{"compound": "RbCuTiS3", "space_group": "P21/m", "method": "r²SCAN", "formation energy relative to the convex hull [meV atom⁻¹]": 7, "E_coh per atom [eV atom⁻¹]": 4.33, "crystallographic density Dx [g/cm^3]": 3.72}
{"compound": "Cr₃IrN", "space_group": "Pm3̄m", "method": "r²SCAN", "chromium electric field gradient (Vzz) [×10²¹ V/m²]": -4.53, "chromium electric field gradient (EFG) asymmetry parameter": 0.00, "size of the Cr NMR quadrupolar coupling CQ [MHz]": 16.4, "maximum chromium nuclear quadrupole resonance (NQR) frequency [MHz]": 8.21, "nitrogen electric field gradient (Vzz) [×10²¹ V/m²]": -1.19, "nitrogen electric field gradient (EFG) asymmetry parameter": 0.00}
{"compound": "Ag₂MgSnSe₄", "space_group": "Pc", "system": "temperature: 300, bands: hse06, carriers: holes, doping: 19", "method": "strained cells' stresses (r2SCAN)", "P-wave modulus (AMSET input) [GPa]": 66}
{"compound": "CsGaUS4", "space_group": "P21/m", "method": "r2SCAN+rVV10", "magnetization M [μ_B/atom]": 0.00}